Simulation summary

formula; space group; theory; remark; result
orthorhombic ZnHg3CdSe5; #44; Stillinger-Weber (force field); -; "unit cell volume 537.7 Å³; number of formula units Z 2; volume per atom 26.88 Å³"
AuSbS2; R-3m; DFT (PBE); -; "unit cell volume (hexagonal axes) 251.3 Å³; number of atoms in the cell 12"
ZrO2; P42/nmc; DFT-LDA; -; unit cell volume (Z = 2) 64.78 Å³
orthorhombic Nb2O5; #59; DFT (PBEsol); -; unit cell volume (Z = 2) 194.9 Å³
monoclinic Al2Sc2GaYN6; #5; DFT (PBE); -; "unit cell volume 262.6 Å³; number of atoms in the cell 24"
TaVO5; P4/n; HSE06 hybrid DFT; -; unit cell volume (Z = 2) 184.2 Å³
Na6Al2As3P; Cm; PET-OMAD-S+D3(BJ) (machine-learned potential); doubtful: it relaxed to a cell whose proportions differ from the given one's by over 8%; "unit cell volume 514.2 Å³; number of formula units Z 2"
cubic Ta4C3N; #221; r2SCAN meta-GGA; -; "unit cell volume 87.84 Å³; number of formula units Z 1"
W2SiN; P2; r2SCAN meta-GGA; -; "unit cell volume 51.37 Å³; number of formula units Z 1; volume per atom 12.84 Å³"
L21-AlNi2Ti; -; PET-OMat-S (machine-learned potential); -; "unit cell volume 204.0 Å³; number of formula units Z 4"
rhombohedral Ga3Mg2Li3O8; #166; r2SCAN meta-GGA; -; unit cell volume (hexagonal axes, Z = 3) 428.2 Å³
monoclinic BiSeBr; #11; PET-MAD-S 1.6+D3(BJ) (machine-learned potential); -; "unit cell volume 190.6 Å³; number of atoms in the cell 6; volume per atom 31.76 Å³"
Ba4Mn3O10; Cmce; r2SCAN+U; -; "unit cell volume (Z = 4) 955.4 Å³; volume per atom 14.05 Å³"
Al10As3P5Sb2; Pm; PET-OMat-S (machine-learned potential); -; "unit cell volume 370.5 Å³; number of formula units Z 1"
cubic TaRb3Te4; #217; MACE-MPA-0 (machine-learned potential); -; unit cell volume (Z = 2) 706.9 Å³
tetragonal CrV4C4; #87; r2SCAN meta-GGA; -; unit cell volume (18 atoms) 178.2 Å³